Calculated properties

Q: What does r2SCAN meta-GGA give for the (100) surface of calcium-ferrite-type CaGa2O4 in Pnma (ending in Ca over O)?
A: The filled surface-state level above Ev is 0.31 eV, the depth of empty surface states below the conduction band minimum is 0.52 eV and the tensile surface stress τ averaged over in-plane directions is 0.3 N/m.

Task: estimate the r2SCAN meta-GGA result for the (001) facet of GdAlO3 in No. 74 (top layer half a plane of O, then O).
Answer: filled surface-state level above Ev 0.40 eV, depth of empty surface states below the conduction band minimum 0.24 eV and tensile surface stress τ averaged over in-plane directions 3.3 N/m

Task: estimate the r2SCAN meta-GGA result for the (010) facet of Ga2Ge2O7 in No. 14 (top layer O, then O and Ga).
Answer: filled surface-state level above Ev 0.11 eV, depth of empty surface states below the conduction band minimum 0.38 eV and tensile surface stress τ averaged over in-plane directions 5.3 N/m

Q: What does r²SCAN+rVV10 give for the (110) facet of cubic Rb2S (top layer half a plane of Rb2S, then Rb2S)?
A: The filled surface-state level above Ev is 0.45 eV and the tensile surface stress τ averaged over in-plane directions is 0.2 N/m.

Task: estimate the r²SCAN+rVV10 result for the (110) facet of Cd(NH3)2B6O10N2H6 in No. 43 (top layer H (out of NH4B2O2), then half a plane of O, B, NH3B2O2 (out of NH4B2O2) and H2O2).
Answer: filled surface-state level above Ev 1.23 eV and tensile surface stress τ averaged over in-plane directions 0.3 N/m